DFT results

We ran r²SCAN+rVV10 on C15H15NO3S (space group P-1, triclinic) and found that its shortest H–N bond length is 1.02 Å, its shortest C–H bond length is 1.08 Å, its shortest C–O bond length is 1.22 Å, its distance between nearest carbon atoms is 1.38 Å and its shortest O–S bond length is 1.43 Å.